We ran GGA-PBEsol on CoK₂F₂Br₂ (C2/m, #12) ((001) in-plane biaxial strain of +1%) (remark: doubtful: the cell isn't fully relaxed) and found that its net magnetization is 0.43 μB per atom.
When AlBiAsO₆ (P-31c, #163) is calculated with r²SCAN, the average volume per atom is 11.0 Å³ per atom.
When CoNd₂BaS₅ (I4/mcm, #140) is calculated with r²SCAN (remark: 4f levels left out), the energy above hull (E_hull) is 5 meV per atom, the crystal density is 5.10 g cm⁻³ and the μ_net without 4f moments is 0.00 μB per formula unit.
We ran r²SCAN on Ca₃Sr₂P₄ (P2₁/c, #14) and found that its wavenumber of the most intense infrared band is 243 cm⁻¹, its intensity of the strongest IR band is 818 km/mol, its total integrated IR intensity is 4499 km/mol and its ωLO,max is 315 cm⁻¹.
We ran rVV10 on Ga₅Ba₄LiSe₁₂ (P-42₁c, #114) and found that its E_f is -1.22 eV/atom.
When the (010) surface of ScTiN (Pnma) (9.4 Å film) is calculated with GGA-PBEsol, the WF is 3.02 eV.
When electrons in C6H6CdINO3 (P-1) is calculated with HSE06 + spin-orbit coupling (remark: The electrons are so heavy that they may hop rather than move in bands, which the calculation assumes), the highest power factor normalised by the relaxation time at room temperature is 4.7 ×10¹⁰ W/(m K² s), the highest power factor normalised by the relaxation time at 600 K is 4.6 ×10¹⁰ W/(m K² s) and the highest power factor normalised by the relaxation time at 900 K is 4.3 ×10¹⁰ W/(m K² s).
When Pt4AlSi (P4/mmm) is calculated with r²SCAN (remark: metallic, and in good metals electrons carry most of the heat), the Pugh's ratio B/G is 2.76, the speed of sound (longitudinal) is 4.61 km/s, the shear-wave speed cs is 2.28 km/s, the average sound velocity is 2.56 km/s, the Debye characteristic temperature is 304 K and the amorphous limit of the lattice thermal conductivity is 0.81 W/m·K.